Crystal; Space group; Functional; Result
TiCuSn; P6_3/mmc, no. 194; r2SCAN; unit cell volume (6 atoms) 99.60 Å³
RbCoSn3O8; Cm; PBE+U; "unit cell volume 347.9 Å³; number of formula units Z 2"
TiRh4Al5; P4/mmm, no. 123; PET-OMAD-S (machine-learned potential); "unit cell volume 137.0 Å³; number of formula units Z 1; volume per atom 13.70 Å³"
K3Tl3NiF8; R-3m; r2SCAN+U; "unit cell volume (hexagonal axes) 896.9 Å³; number of formula units Z 3"
ordered Mg0.5Cd0.25Zn0.25S; Cm, no. 8; HSE06; "unit cell volume 362.8 Å³; number of atoms in the cell 16; volume per atom 22.67 Å³"
BaCu2O2; I41/amd; HSE06; "unit cell volume 332.8 Å³; number of formula units Z 4; volume per atom 16.64 Å³"
NbW3TiC5; P3m1, no. 156; r2SCAN; "unit cell volume 106.8 Å³; number of atoms in the cell 10"
chalcopyrite zinc tin nitride; -; PBEsol; "unit cell volume 214.7 Å³; number of formula units Z 4"
Hf2TeBr6; C2/m, no. 12; r2SCAN+rVV10; "unit cell volume 1157 Å³; number of formula units Z 4"
ordered ScTiSi0.75Ge0.25; I4mm, no. 107; r2SCAN; unit cell volume (24 atoms) 438.4 Å³
Zr4C3N; Cmmm; r2SCAN; unit cell volume (Z = 2) 205.2 Å³
MnPt7Ge2Bi2; I4/mmm, no. 139; r2SCAN; unit cell volume (Z = 2) 468.2 Å³
La2TiAu4O2; P-1; r2SCAN; "unit cell volume 1344 Å³; number of formula units Z 8"
ordered Zn0.5Hg0.5S; P4/mmm, no. 123; PET-MAD-S 1.6 (machine-learned potential); "unit cell volume 75.28 Å³; number of atoms in the cell 4"
LaPd2Al; R-3m, no. 166; mBEEF; "unit cell volume (hexagonal axes) 247.8 Å³; number of formula units Z 3"
sodium trithiocarbonate (Na2CS3); C2/c, no. 15; HSE06; "unit cell volume 532.3 Å³; number of formula units Z 4"
tin (Sn); P6_3/mmc, no. 194; PET-OMat-S (machine-learned potential); unit cell volume (8 atoms) 294.4 Å³
L12 TaCo3; Pm-3m, no. 221; SevenNet-l3i5 (machine-learned potential); "unit cell volume 48.27 Å³; number of atoms in the cell 4"
InBN2; P-4m2, no. 115; SCAN; "unit cell volume 39.88 Å³; number of atoms in the cell 4"
NaCuSe; Cmcm, no. 63; r2SCAN; unit cell volume (Z = 4) 260.6 Å³
Si3CGe2; Cm; PET-MAD-S 1.6 (machine-learned potential); "unit cell volume 409.6 Å³; number of formula units Z 4"
Lu15TaW7TcO48; P1, no. 1; r2SCAN; "unit cell volume 856.1 Å³; number of atoms in the cell 72"
UNpOsB6; Pbam, no. 55; r2SCAN; "unit cell volume (Z = 4) 385.6 Å³; volume per atom 10.71 Å³"
Rh2Sn6Ge; Pmmn; PBEsol; unit cell volume (72 atoms) 1650 Å³
tetragonal lanthanum oxyfluoride; -; PET-OMAD-S+D3(BJ) (machine-learned potential); "unit cell volume 98.14 Å³; number of atoms in the cell 6; volume per atom 16.36 Å³"
LaW2Al4; I4/mmm, no. 139; WC; unit cell volume (14 atoms) 249.2 Å³
Tl5Ag9Te6; P312, no. 149; PBE; unit cell volume (20 atoms) 574.8 Å³
sodium hexafluorotitanate (Na2TiF6); P321, no. 150; HSE06; "unit cell volume 382.6 Å³; number of atoms in the cell 27"
InAlMo2O8; P-3m1, no. 164; PBEsol; "unit cell volume 192.5 Å³; number of formula units Z 1"
cadmium selenide (CdSe); R-3m, no. 166; PET-OMat-S+D3(BJ) (machine-learned potential); "unit cell volume (hexagonal axes) 322.7 Å³; number of formula units Z 6"
Pb2ZrHfO6; P4/mmm; PBEsol; "unit cell volume 140.5 Å³; number of formula units Z 1; volume per atom 14.05 Å³"
SnSi6C2Ge5; R3m, no. 160; PBEsol; "unit cell volume (hexagonal axes) 789.5 Å³; number of formula units Z 3"